Simulation summary

We ran r2SCAN meta-GGA on a (100) slab of Hf1 Li2 N8 Sc4 V2 in Pc, monoclinic and found that its surface energy per unit area is 0.43 J m⁻².
When a (011) slab of Al9 Co2 in P21/c, monoclinic (spin polarisation off) is calculated with r2SCAN meta-GGA, the surface energy per unit area is 1.52 J m⁻².
We ran r2SCAN meta-GGA on a (021) slab of Ca1 Ga2 Pt1 in Cmcm, orthorhombic (Ca-terminated, with Ga beneath) and found that its surface energy per unit area is 1.08 J m⁻².
We ran r2SCAN meta-GGA on a (111) slab of Ge2 Nd2 Pb1 Zn6 in Amm2, orthorhombic and found that its surface energy per unit area is 0.95 J m⁻².